Calculated properties

When TaAuAl (space group P4/nmm) is calculated with r2SCAN, the number of electrons in occupied 5d states per Ta atom is 4.1, the centroid of the occupied Ta 5d PDOS (EF = 0) is -2.00 eV, the number of electrons in occupied 5d states per Au atom is 9.6, the centroid of the occupied Au 5d PDOS (EF = 0) is -5.12 eV, the number of electrons in occupied 3p states per Al atom is 2.4 and the centroid of the occupied Al 3p PDOS (EF = 0) is -3.71 eV.
We ran rev-vdW-DF2 on NbOBr3 (space group Aem2) and found that its cell volume per atom is 31.8 A^3/atom.